[r2SCAN+rVV10] Al₂ZnTeSe₃ (#1), at 300 K: median mean free path of heat carriers = 110 nm, median group velocity of heat-carrying phonons = 2.3 km s⁻¹, median lifetime of heat-carrying phonons = 44 ps